Calculated properties

cubic La3 O1 Zr1 (space group #221) by linear response in r2SCAN -> electron-phonon coupling constant λ 0.68
Li3Sc5S8 (space group R-3m) by linear response in r2SCAN -> electron-phonon coupling constant λ 0.23
tetragonal Nb3 Se2 (space group #139) by linear response in r2SCAN -> electron-phonon coupling constant λ 0.40
Ti4TaC4 (space group I4/m) by linear response in r2SCAN -> electron-phonon coupling constant λ 0.47